Computed values

With r²SCAN, we obtain for MgZrSb [I4/mmm] a resistivity–mean free path product along the worst axis of 161 ×10⁻¹⁶ Ω m².

With r²SCAN, we obtain for BaZnIn4 [Cmcm] a resistivity–mean free path product along the worst axis of 26.1 ×10⁻¹⁶ Ω m².

With r²SCAN, we obtain for AgSeS [R3m] a resistivity–mean free path product along the worst axis of 15.9 ×10⁻¹⁶ Ω m².

Calculations on La$_{3}$SiTe$_{2}$ [Fddd] with r²SCAN+rVV10 yield a resistivity–mean free path product along the worst axis of 35.2 ×10⁻¹⁶ Ω m².

With r²SCAN, we obtain for IrZnIn$_{2}$ [P6$_{3}$/mmc] a resistivity–mean free path product along the worst axis of 34.3 ×10⁻¹⁶ Ω m².

With r²SCAN, we obtain for Sc$_{4}$Sb$_{2}$O [I4/mmm] a resistivity–mean free path product along the worst axis of 37.2 ×10⁻¹⁶ Ω m².

With r²SCAN, we obtain for Ca$_{2}$MgAl [P4/mmm] a resistivity–mean free path product along the worst axis of 18.2 ×10⁻¹⁶ Ω m².

Calculations on Y$_{2}$Ag [P4/mmm] with r²SCAN yield a resistivity–mean free path product along the worst axis of 95.1 ×10⁻¹⁶ Ω m².

Calculations on ScMg$_{2}$Co [P4mm] with r²SCAN yield a resistivity–mean free path product along the worst axis of 22.1 ×10⁻¹⁶ Ω m² and a spin polarization P of the electric current of 47 %.

With r²SCAN, we obtain for Dy$_{5}$Pd$_{2}$In$_{4}$ [Pbam] a resistivity–mean free path product along the worst axis of 44.6 ×10⁻¹⁶ Ω m².

With r²SCAN, we obtain for VZn2 [Cmcm] a resistivity–mean free path product along the worst axis of 32.6 ×10⁻¹⁶ Ω m².

With r²SCAN, we obtain for Ca2NiIr3Ge4 [P-4m2] a resistivity–mean free path product along the worst axis of 33.6 ×10⁻¹⁶ Ω m² and a spin polarization P of the electric current of 9 %.